DFT results

At the PET-OMat-S (machine-learned potential) level, tetragonal Fe6NiIrAl8 (I4/mmm) shows a cell volume V of 388.2 Å³, a number of formula units Z of 2 and a volume per atom of 12.13 Å³.
At the DFT (r2SCAN) level, tetragonal SrIr2Si2 (P4/nmm) shows a unit cell volume (Z = 2) of 176.1 Å³.
According to MACE-MPA-0+D3(BJ) (machine-learned potential), monoclinic HfO2 (P21/c) has a unit cell volume of 138.8 Å³, a number of atoms in the cell of 12 and a volume per atom of 11.56 Å³.
At the r2SCAN+D3(BJ) level, δ-GaSe (P63mc) shows a conventional cell volume (Z = 8) of 393.0 Å³ and a volume per atom of 24.56 Å³.